First-principles data

At the r2SCAN+U level, InPuO4(OH)2 (P-1) shows a formation energy relative to the convex hull of 143 meV/atom and a density ρ of 6.57 g cm⁻³.
According to r2SCAN+rVV10 shifted to the HSE06 gap, Rb4Al2S5 (Pna21) has a zero-frequency electronic refractive index of 1.89, a high-frequency dielectric constant ε_∞ of 3.59, a refractive index at a wavelength of 589 nm of 1.94, a long-wavelength birefringence of 0.025, a Δn(589 nm) of 0.029 and an Abbe number V_d of 25.
At the DFT (LDA) level, C16H10ZnN4S4 (C2) (+2% biaxial strain in the (010) plane, other dimensions held) shows a directional harmonic mean hole mass ⟨1/m_h*⟩⁻¹ of 4.486 mₑ.
At the r2SCAN+rVV10 level, Tl2PuTe3 (C2/m) shows a Fermi-level DOS including spin-orbit effects of 0.57 per eV per atom.
At the r2SCAN+rVV10 level, a (110)-oriented Ta3Au surface (P4/mmm) (7.1 Å film) (remark: doubtful: it includes the strain energy of another functional's geometry) shows a surface energy γ of 2.56 J/m².
According to DFT-r2SCAN, Na5PuO6 (C2/m) has an rms atomic displacement of sodium per Cartesian direction at 0 K of 0.065 Å, an rms atomic displacement of plutonium per Cartesian direction at 0 K of 0.027 Å and an rms atomic displacement of oxygen per Cartesian direction at 0 K of 0.058 Å.
According to DFT-r2SCAN, Pt2Ga (Fm-3m) has a closest Pt–Ga contact distance of 2.52 Å.
At the SCAN+rVV10 level, BiSBr (P21/m) (-1.6% biaxial strain in the (100) plane) shows a calculated bandgap energy of 1.58 eV. When unstrained BiSBr (SbSI type, Pnma) is measured, the band gap is 1.88 eV.
According to DFT-PBEsol, KTbTe4 (P4/nbm) has a density ρ of 5.94 g cm⁻³, a ΔE vs. competing phases of 0 meV/atom and a total DOS at the Fermi energy of 0.09 per eV per atom.
At the optB88-vdW level, LaRh2GeP (I4mm) shows an average volume per atom of 17.9 Å³ per atom.
At the DFT-r2SCAN level, Ni3As (Cmcm) shows a calculated bandgap energy of 0.00 eV.
At the r2SCAN+rVV10 level, C22H20Br2N4O6S2 (P-1) shows an electron m* at 15° relative to the c axis of 4.3 mₑ and an effective mass of electrons at an angle of 22° to [1−10] of 29 mₑ.
At the DFT-HSE06 level, MgSbSe2I (C2/m) (+0.8% uniaxial strain along [100]) shows a calculated bandgap energy of 1.93 eV.
At the PET-OMat-S (machine-learned potential) level, YNi2Ga (P63/mmc) (-3% biaxial strain in the (0001) plane) shows an average volume per atom of 15.9 Å³ per atom.
According to DFT-r2SCAN, LaNi (Cmcm) has a lanthanum 5d density of states at the Fermi energy per eV per lanthanum atom of 0.90, a lanthanum 4f density of states at the Fermi energy per eV per lanthanum atom of 0.084 and a nickel 3d density of states at the Fermi energy per eV per nickel atom of 0.31.
At the DFT-HSE06 level, Pd4Ni4SnGe3 (Fmm2) shows a calculated bandgap energy of 0.00 eV.
At the DFT-r2SCAN level, Ti2Pd9Zn (P4/mmm) shows a 3d orbital population per Ti atom (occupied states) of 2.7, an E_F-referenced center of mass of the occupied Ti 3d partial DOS of -2.54 eV, a 4d orbital population per Pd atom (occupied states) of 9.3, an E_F-referenced center of mass of the occupied Pd 4d partial DOS of -2.95 eV, a 3d orbital population per Zn atom (occupied states) of 10 and an E_F-referenced center of mass of the occupied Zn 3d partial DOS of -6.91 eV.
According to DFT-r2SCAN, K3TlLa2O6 (C2/m) has a hole effective mass along [010] of 4.5 mₑ, a hole effective mass at 6 degrees from the direction perpendicular to the bc plane of 4.9 mₑ and a hole effective mass at 6° from the c axis of 14 mₑ.
According to r2SCAN+rVV10, Cs3LaY2S6 (C2/m) (at 600 K) has a 50% quantile of the κ_L-weighted phonon frequency distribution of 39 cm⁻¹ and a 90% quantile of the κ_L-weighted phonon frequency distribution of 125 cm⁻¹.
At the DFT-r2SCAN level, CuSc2B4O10 (P21/c) shows a closest B–O contact distance of 1.43 Å, a closest Cu–O contact distance of 1.92 Å and a closest Sc–O contact distance of 2.04 Å.
According to PBEsol+DMFT, HfZrNi4Si4 (Cmme) (2 + 2 superlattice) has a calculated bandgap energy of 0.00 eV.
According to DFT-r2SCAN, Ca2MgPAs (Cmc21) has a calculated lowest direct bandgap of 1.896 eV.
At the DFT-r2SCAN level, K6TlF12 (R-3) shows a formation energy relative to the convex hull of 34 meV/atom, an E_coh per atom of 3.27 eV atom⁻¹, a density ρ of 2.99 g cm⁻³ and a heat of formation with spin-orbit effects included of -2.331 eV atom⁻¹.
According to DFT-PBEsol, titanium substituting for scandium in Sc2SbBi (P63/mmc) (1 in 16) has an energy of substitution of 1.25 eV.
According to DFT-r2SCAN, Sr5V3O13 (P63/m) has a shear elastic modulus of 32 GPa and an E of 84 GPa.
At the r2SCAN+rVV10 level, hexagonal LaBr3 (P63/m) shows a valence-band hole effective mass within the ab plane of 3.0 mₑ and an effective mass of holes in the c direction of 1.3 mₑ.
According to DFT-r2SCAN, NaTaN2 (I-42d) has an E_form of -1.08 eV atom⁻¹.
According to DFT-r2SCAN, Y5Te (P4/mmm) has a reflectivity (450 nm) of 46 %, a reflectivity (550 nm) of 46 %, a reflectivity (633 nm) of 47 % and a reflectivity (650 nm) of 48 %.
At the r2SCAN+rVV10 level, 6H SiC(10-10) covered by orthorhombic PbZrO3(011) shows a separation work of 2.46 J/m², a shortest interfacial contact distance of 1.49 Å and a dipole potential step across the interface of -0.901 eV.
At the DFT-r2SCAN level, V5Mn6Al (Immm) shows a density ρ of 6.35 g cm⁻³.
At the DFT-HSE06 level, the (110) surface of Ag2MgFeF7 (Imma) (ending in half a plane of F over F and F, from the bulk band edges) shows a surface ionisation energy of 7.82 eV.
At the r2SCAN+U+rVV10 level, VF4 (Pnnm) shows a principal EFG component V_zz at the V site of -5.57 ×10²¹ V/m², a vanadium electric field gradient (EFG) asymmetry parameter of 0.59, an absolute value of the nuclear quadrupole coupling constant of vanadium of 7.00 MHz and a highest ν_NQR(V) of 1.45 MHz.